{"formula": "Ba₅AgZn₄", "sg": "No. 123", "xc": "PBEsol", "unit cell volume (Z = 1) [Å³]": 318.5}
{"formula": "KDyS₂", "sg": "No. 166", "xc": "rev-vdW-DF2", "unit cell volume (hexagonal axes) [Å³]": 304.3, "number of atoms in the cell": 12}
{"formula": "berthierite (FeSb2S4)", "sg": "Pnma", "xc": "HSE06+D3", "remark": "D3 may have made this false", "unit cell volume [Å³]": 581.0, "number of atoms in the cell": 28}
{"formula": "monoclinic caustic soda", "xc": "SevenNet-l3i5 (machine-learned potential)", "remark": "doubtful", "unit cell volume [Å³]": 68.10, "number of formula units Z": 2}
{"formula": "In₃BP₃As", "sg": "No. 8", "xc": "r2SCAN", "unit cell volume (Z = 2) [Å³]": 357.0}
{"formula": "CdZnSe2", "sg": "P3m1", "xc": "PBE", "unit cell volume [Å³]": 106.4, "number of atoms in the cell": 4, "volume per atom [Å³]": 26.61}
{"formula": "MgCd₆Te₇", "sg": "No. 160", "xc": "PET-MAD-S 1.6+D3(BJ) (machine-learned potential)", "unit cell volume (hexagonal axes, Z = 3) [Å³]": 1440}
{"formula": "Co4LiZnGe2", "sg": "P4/mmm", "xc": "r2SCAN", "unit cell volume (Z = 1) [Å³]": 89.96, "volume per atom [Å³]": 11.25}
{"formula": "CdCl2-type cobalt dichloride", "sg": "No. 166", "xc": "r2SCAN", "unit cell volume (hexagonal axes, 9 atoms) [Å³]": 196.2, "volume per atom [Å³]": 21.80}
{"formula": "Ta₄Ga₂N", "sg": "No. 55", "xc": "r2SCAN", "unit cell volume [Å³]": 216.0, "number of atoms in the cell": 14}
{"formula": "RuIr2NiSi8", "sg": "P2/m", "xc": "r2SCAN", "unit cell volume (Z = 1) [Å³]": 175.2, "volume per atom [Å³]": 14.60}
{"formula": "MoRu", "sg": "No. 164", "xc": "PBEsol", "unit cell volume (8 atoms) [Å³]": 115.6, "volume per atom [Å³]": 14.45}
{"formula": "LaPtSi", "sg": "No. 109", "xc": "r2SCAN", "unit cell volume [Å³]": 267.2, "number of atoms in the cell": 12}
{"formula": "Ti₂FeN", "sg": "No. 129", "xc": "r2SCAN", "unit cell volume [Å³]": 95.04, "number of formula units Z": 2, "volume per atom [Å³]": 11.88}
{"formula": "BiNbSe₄", "sg": "No. 65", "xc": "PBE", "unit cell volume [Å³]": 345.0, "number of formula units Z": 2, "volume per atom [Å³]": 28.75}
{"formula": "KMn(SO4)2", "sg": "C2/m", "xc": "r²SCAN+U", "unit cell volume (Z = 2) [Å³]": 335.5}
{"formula": "hexagonal chromium disilicide", "xc": "r2SCAN", "unit cell volume [Å³]": 104.2, "number of formula units Z": 3, "volume per atom [Å³]": 11.58}
{"formula": "Nb₃Ru₄In", "sg": "No. 166", "xc": "r2SCAN", "unit cell volume (hexagonal axes, 24 atoms) [Å³]": 381.0}
{"formula": "NiCu", "sg": "Cmmm", "xc": "WC", "unit cell volume [Å³]": 43.29, "number of formula units Z": 2}
{"formula": "CdSnGeZnO₄", "sg": "No. 6", "xc": "PBEsol", "unit cell volume [Å³]": 112.6, "number of formula units Z": 1}
{"formula": "Li2PbSn", "sg": "Fm-3m", "xc": "PBE", "unit cell volume [Å³]": 347.0, "number of atoms in the cell": 16}
{"formula": "SrMgCl₄", "sg": "No. 88", "xc": "r²SCAN+rVV10", "unit cell volume (Z = 4) [Å³]": 615.6}
{"formula": "AlB₅N₅P", "sg": "No. 38", "xc": "PBE+D3(BJ)", "unit cell volume (Z = 2) [Å³]": 248.9}
{"formula": "lithium indate", "sg": "No. 187", "xc": "SCAN", "unit cell volume (Z = 1) [Å³]": 48.96}